compound	symmetry	theory	result
MgZn4SSe4	I-4m2, No. 119	DFT (r2SCAN)	unit cell volume 454.6 Å³; number of formula units Z 2
Cs2SO4	Pnma	optB86b-vdW	conventional cell volume (Z = 4) 556.6 Å³; volume per atom 19.88 Å³
Sc3Ni5B2	P4/mbm, No. 127	DFT (r2SCAN)	volume of the conventional unit cell (20 atoms) 245.8 Å³
Ti4C3Bi	R-3m, No. 166	MACE-MPA-0 (machine-learned potential)	unit-cell volume (hexagonal axes, Z = 3) 314.3 Å³; volume per atom 13.10 Å³
Pb2InSbO6	R3	r2SCAN+rVV10	unit cell volume (hexagonal axes) 408.0 Å³; number of formula units Z 3; volume per atom 13.60 Å³
Cs2FCl	P4/mbm	vdW-DF-C09	unit cell volume 235.1 Å³; number of atoms in the cell 8
La2Cr2B3	R-3m	DFT (r2SCAN)	volume of the conventional unit cell (hexagonal axes) 706.9 Å³; number of formula units Z 6; volume per atom 16.83 Å³
NbW2S4Te2	Cm, No. 8	rVV10	unit-cell volume (Z = 2) 389.0 Å³
C40 VSi2	-	DFT-LDA	unit cell volume 109.6 Å³; number of formula units Z 3; volume per atom 12.18 Å³
Sm4Mg7Ge6	C2/m, No. 12	DFT (r2SCAN)	unit cell volume (Z = 2) 759.9 Å³
Ga3BN2P2	P3m1, No. 156	DFT (PBEsol)	unit cell volume (Z = 1) 112.0 Å³
Ca2Ni3Al9	C2/c, No. 15	DFT (r2SCAN)	volume of the conventional unit cell 885.9 Å³; number of formula units Z 4
Rh5Cu4	I4/mmm, No. 139	DFT (PBEsol)	unit cell volume 229.0 Å³; number of formula units Z 2
CaRuSb2Te6	P-1, No. 2	DFT (r2SCAN)	unit cell volume 330.8 Å³; number of formula units Z 1
Ac2Au	Pnma, No. 62	DFT (r2SCAN)	cell volume V (12 atoms) 419.5 Å³
HfTiSi2C4	P3m1, No. 156	r2SCAN-L	cell volume V 99.34 Å³; number of atoms in the cell 8
La2Sn2O7	Fd-3m, No. 227	hybrid DFT (HSE06)	unit-cell volume 1226 Å³; number of formula units Z 8; volume per atom 13.93 Å³
Ca2Ta3N6	C2/m, No. 12	DFT (r2SCAN)	unit cell volume 283.4 Å³; number of formula units Z 2; volume per atom 12.88 Å³
Cu4O3	I41/amd, No. 141	SCAN	conventional cell volume (Z = 4) 329.0 Å³; volume per atom 11.75 Å³
Ac2Cu2O5	P4/mbm, No. 127	DFT (r2SCAN)	unit cell volume (36 atoms) 480.6 Å³; volume per atom 13.35 Å³
WZ AlAs	-	CHGNet 0.3.0 (machine-learned potential)	volume of the conventional unit cell 94.19 Å³; number of atoms in the cell 4; volume per atom 23.55 Å³
In2GaP3	P3m1	PET-OMat-S (machine-learned potential)	unit-cell volume 147.5 Å³; number of formula units Z 1
Zr4Ti2Zn3C3	C2/c, No. 15	DFT (r2SCAN)	conventional cell volume 749.3 Å³; number of formula units Z 4
LaIrSiO	P4/nmm	DFT (PBEsol)	unit cell volume (Z = 2) 129.8 Å³
Co2Pd3Ni2	R3m, No. 160	DFT (PBEsol)	unit cell volume (hexagonal axes) 261.3 Å³; number of atoms in the cell 21
Na3TaO4	C2/m, No. 12	DFT (r2SCAN)	unit cell volume 457.0 Å³; number of formula units Z 4
GeSnTeSe	Cm	vdW-DF-cx	cell volume (16 atoms) 438.3 Å³
W2PtSi3	Cm, No. 8	DFT (r2SCAN)	unit-cell volume 171.1 Å³; number of formula units Z 2
Mn2IrIn	F-43m, No. 216	SevenNet-l3i5 (machine-learned potential)	unit-cell volume 243.3 Å³; number of formula units Z 4
Pb2ZrTiO6	Cm, No. 8	DFT (r2SCAN)	unit-cell volume 276.3 Å³; number of atoms in the cell 20
Ra3(AsO4)2	R-3m, No. 166	DFT (r2SCAN)	conventional cell volume (hexagonal axes) 659.9 Å³; number of formula units Z 3
Ba2CaCu2MoO8	P4/mmm, No. 123	DFT (r2SCAN)	unit cell volume (14 atoms) 183.0 Å³; volume per atom 13.07 Å³